formula & space group & system & method & remark & result \\
\hline
Ge$_6$SiC & R3m & neutral vacancy on the Si sublattice ($\mathrm{V_{Si}}$), 32-site supercell & r²SCAN & doubtful: the result may have an error that comes from the set-up or the analysis & mean radial displacement of the defect's first coordination shell (positive outward) 0.277 Å \\
BaSr2Zn & P4mm & neutral Zn vacancy, 32-atom cell & r²SCAN & - & mean radial displacement of the defect's first coordination shell (positive outward) 0.063 Å; greatest distance moved by any host atom 0.068 Å \\
Nb-Fe-Ir-Al compound NbFeIrAl & F$\bar{4}$3m & neutral Ir antisite on the Nb site ($\mathrm{Ir_{Nb}}$), 32-site supercell & PBEsol & - & mean radial displacement of the defect's first coordination shell (positive outward) 0.006 Å; greatest distance moved by any host atom 0.060 Å \\
Ba3CoTa2O9 & P-3m1 & neutral Ba vacancy (site 1 of 2), 30-atom cell & PBEsol & - & mean radial displacement of the defect's first coordination shell (positive outward) 0.030 Å; greatest distance moved by any host atom 0.190 Å \\
Y2ZrPd9 & P4/mmm & neutral Pd vacancy (site 2 of 4), 24-atom cell & r²SCAN & - & mean radial displacement of the defect's first coordination shell (positive outward) -0.014 Å; greatest distance moved by any host atom 0.075 Å \\
Cd2SeTe & Pm & neutral Cd vacancy (site 4 of 6), 24-atom cell & r²SCAN & - & mean radial displacement of the defect's first coordination shell (positive outward) -0.135 Å; greatest distance moved by any host atom 0.264 Å \\
Ca$_2$AsI & R$\bar{3}$m & neutral vacancy on the Ca sublattice ($\mathrm{V_{Ca}}$), 28-site supercell & r²SCAN & - & mean radial displacement of the defect's first coordination shell (positive outward) 0.018 Å; greatest distance moved by any host atom 0.088 Å \\
Ga$_7$P$_4$As$_3$ & Cm & neutral vacancy on the Ga sublattice ($\mathrm{V_{Ga}}$) (site 6 of 7), 42-site supercell & r²SCAN & - & mean radial displacement of the defect's first coordination shell (positive outward) -0.094 Å; greatest distance moved by any host atom 0.283 Å \\
SrN6 & Fddd & neutral N vacancy (3-fold site), 56-atom cell & HSE06 & - & mean radial displacement of the defect's first coordination shell (positive outward) -0.779 Å; greatest distance moved by any host atom 0.847 Å \\